Calculated properties

formula  space group  method  unit cell volume (hexagonal axes, 6 atoms) [Å³]
FeNi  R$\bar{3}$m, no. 166  DFT-PBEsol  64.67